First-principles data

| Formula | Symmetry | Functional | Result | observed |
|---|---|---|---|---|
| monoclinic titanium dioxide | P2_1/m | DFT (r2SCAN) | theoretical density 4.53 g/cc; E_hull (compound itself excluded from the hull) 65 meV/atom; E_coh 6.72 eV/atom | TiO2 (rutile, P42/mnm): density 4.23 g/cm³ (from specific gravity), cohesive energy 6.5805 eV per atom (0 K) |
| trigonal AlGe2YZn | P3m1 | DFT (r2SCAN) | theoretical density 5.31 g/cc; E_hull (compound itself excluded from the hull) -34 meV/atom; E_coh 3.91 eV/atom; density of states at the Fermi energy 0.16 per eV per atom | - |